Sc₃Pt₄Zn₄ (Immm, #71) / r2SCAN / plasma frequency: 3.97 eV / Fermi velocity v_F (rms): 5.13 ×10⁵ m/s / ρ·λ: 16.8 ×10⁻¹⁶ Ω m² / lowest plasma frequency ω_p: 3.29 eV / maximum plasma energy ħω_p: 4.42 eV / product of resistivity and electron mean free path along the most favourable axis: 12.7 ×10⁻¹⁶ Ω m²
LaCeMn₂Sb₂O₂ (P4mm, #99) / r2SCAN / effective density of states for holes at T = 300 K: 2.4e+20 cm^-3 / ΔE to next VB (same spin): 0.42 eV / energy spacing ΔE between the α- and β-spin valence-band tops: 0.45 eV
Th₂PbC (R3̄m, #166) / r2SCAN / optical absorption per unit volume of a small spherical particle in water between 400 and 700 nm: 16 μm²/μm³ / optical absorption per unit volume of a small spherical particle in water between 700 and 1350 nm: 5.4 μm²/μm³
Ba7Al13 (P-3m1), (10-10) surface, ending in Ba (out of Ba3Al) over 2 Al / r2SCAN / work function Φ: 2.52 eV
SrFe(CO₃)₂ (P1̄, #2) / r2SCAN+U / stiffness coefficient c24: 17.7 GPa / stiffness coefficient c25: -9.7 GPa / stiffness coefficient c26: 3.8 GPa / stiffness coefficient c34: -1.9 GPa / stiffness coefficient c35: 0.7 GPa / stiffness coefficient c36: 2.4 GPa
PtIn₂/AlAs(001) Schottky contact / r2SCAN / interfacial energy per unit area (γ_int): 1.03 J m⁻²
ordered Mg₀.₅Zn₀.₅S₀.₇₅Se₀.₂₅ (P4/mmm, #123) / WC / near-Fermi-level density of states (DOS, window half-width ≈ 0.4 eV): 0.175 states/eV per atom
Tl₂Au₂P₂Se₆ (C2/m, #12), valence-band holes / r2SCAN + spin-orbit coupling (remark: The undoped crystal's own electrons and holes change the coefficient by 10 μV/K or more up to 10¹⁸ per cm³ at 900 K, and the second set's often at heavier doping and lower temperature too. Those values hang on the gap, and on giving electrons and holes the same relaxation time. r2SCAN usually makes a gap too narrow. HSE06 gives these bands a gap of 1.55 eV) / Seebeck coefficient S at T = 300 K and doping concentration 1e+18 cm⁻³: 545 μV/K / Seebeck coefficient S at T = 300 K and doping concentration 1e+19 cm⁻³: 351 μV/K / Seebeck coefficient S at T = 300 K and doping concentration 1e+20 cm⁻³: 180 μV/K / Seebeck coefficient S at T = 300 K and doping concentration 1e+21 cm⁻³: 45 μV/K